First-principles data

compound; space group; method; cell volume per atom [Å³ per atom]
TiAuZnIn; F-43m; LDA; 17
Ca11ZnSb9; Iba2, #45; r2SCAN+rVV10; 29